First-principles data

With r2SCAN, we obtain for Na3LiPu3S8 (R-3m) a valence-band hole effective mass within the ab plane of 2.0 m_e and a hole effective mass along c of 19 m_e.
With r2SCAN+rVV10, we obtain for C12I4F6 (P21212, No. 18) a formation energy relative to the convex hull of 333 meV atom⁻¹, a cohesive energy of 5.07 eV atom⁻¹, a theoretical density of 3.23 g/cm^3 and a formation energy per atom including spin-orbit coupling of -0.359 eV atom⁻¹.
Calculations on Sb on the Sn site in SrSn(PO4)2 (C2/c, No. 15) with r2SCAN with HSE06 band edges yield a (1−/1+) CTL above the VBM of 3.54 eV and a (1−/1+) CTL below the CBM of 2.28 eV.
Calculations on Ag(001) on KBr(001) (rock salt structure) with r2SCAN+rVV10 with HSE06 band edges yield an n-type SBH of 2.12 eV. In experiments on Ag on KBr, the Schottky barrier for electrons is 4.3 eV (single crystal, evaporated Ag on cleaved face, Fowler plot, internal photoemission).